DFT results

Q: What does r2SCAN with HSE06 band edges give for calcium-site samarium in orthorhombic Ba₂CaPd₃O₆ in Fmmm, No. 69 (remark: further charges may be stable; 4f levels left out)?
A: The trap level E_t − E_v (+/0) is 1.97 eV and the trap depth E_c − E_t (+/0) is 1.09 eV.

Task: estimate the DFT (r2SCAN) result for a (110)-oriented tetragonal MgSO₄ surface in I4₁/a, No. 88.
Answer: E_surf 0.11 J m-2